Computed values

CsCuMgSe2 (I-4m2, No. 119) / r²SCAN / mean electron effective mass 0.23 electron masses
MnPdBe2 (Fm-3m, No. 225) / r²SCAN / net magnetic moment 0.87 μB per atom
Sc2NiSi (Amm2, No. 38) / PBE / density 4.17 g/cm³ / energy above competing phases 48 meV/atom / cohesive energy 5.07 eV/atom / states at Fermi level 0.60 per eV per atom
Sr2Mg3Al (R-3m, No. 166) / r²SCAN / width of the hyperbolic range of photon energy 0.00 eV / chroma C* 12 / lightness L* 86 / redness a* 2 / yellowness b* 12 / least plasma energy over polarisations 4.03 eV
LiBiSe2 (R-3m) / r²SCAN+D4 / density 6.49 g/cm³ / energy above competing phases -17 meV/atom
Sc8AlGaN10 (P-1, No. 2) / LDA (remark: doubtful: the gap is so narrow that the bands may be inverted) / mean electron effective mass 0.27 electron masses
delafossite LaCuO2 / PBEsol / lowest optical phonon at the zone centre (negative if imaginary) 112.8 cm⁻¹ / mean lattice thermal conductivity at 300 K 14.48 W/(m K) / lattice thermal conductivity across the c axis at 300 K 12.82 W/(m K) / lattice thermal conductivity along the c axis at 300 K 17.80 W/(m K) / mean lattice thermal conductivity at 300 K with a single isotope of each element 14.55 W/(m K)
KCu2Se2 (I4/mmm) / PBEsol / bulk modulus 38 GPa
LiTaNF3 (P1, No. 1) / r²SCAN+D4 / net magnetic moment 0.00 μB per atom
Pb2(SO4)F2 (C2/c, No. 15) / HSE06 / calculated band gap 5.05 eV
LiCoFeO4 (Cm, No. 8) / r²SCAN / density 4.70 g/cm³ / energy above competing phases 50 meV/atom / cohesive energy 4.77 eV/atom
ThSb3 (P4/nmm) / r²SCAN+rVV10 / formation energy -0.60 eV per atom
Cs3LiAg2Te3 (Pmmn, No. 59) / r²SCAN+rVV10 / calculated least direct gap 1.73 eV
TaSiP (Pnma, No. 62) / a learned potential, on a structure that the potential relaxed and DFT didn't / volume by a learned potential, on a structure that it relaxed and DFT didn't 14.86 Å³ per atom / formation energy by a learned potential, on a structure that it relaxed and DFT didn't -0.599 eV per atom / energy above rivals by a learned potential, on a structure that it relaxed and DFT didn't 94 meV per atom
In4Te4SeS (P1) / r²SCAN+rVV10 / mean electron effective mass 0.18 electron masses
CdIBr (P-3m1) / a fit to the RPA's screening (on r²SCAN's bands) / inverse range of the screening 1.20 Å⁻¹
SrCaSn2O6 (Imm2, No. 44) / HSE06 / calculated least direct gap 3.87 eV / density 5.96 g/cm³ / energy above competing phases 23 meV/atom
Na2TiIrO6 (P2_1/c, No. 14) / r²SCAN+U / density 5.85 g/cm³ / states at Fermi level 0.124 per eV per atom
Rb5AuSn4 (P-1, No. 2) / r²SCAN / volume 44.5 Å³ per atom
HfCl2 (Fm-3m, No. 225) / PBEsol / density of states within about 0.2 eV of the Fermi level 1.260 states/eV per atom / mean Fermi velocity 2.069 10⁵ m/s / Drude plasma energy (mean over directions) 3.059 eV / resistivity times mean free path, ρλ (mean over directions) 12.35 10⁻¹⁶ Ω m²
NaCl-type PaC / r²SCAN+rVV10 / density 12.37 g/cm³ / energy above competing phases -52 meV/atom / cohesive energy 7.87 eV/atom / states at Fermi level 0.76 per eV per atom
LaY4N5 (C2/m) / r²SCAN / density 6.06 g/cm³ / cohesive energy 6.27 eV/atom
K3Nb3W2O15 (Cmm2) / r²SCAN / density 5.39 g/cm³ / energy above competing phases -2 meV/atom / cohesive energy 6.14 eV/atom
Cd(OH)F (P2_12_12_1, No. 19) / HSE06 / calculated band gap 3.80 eV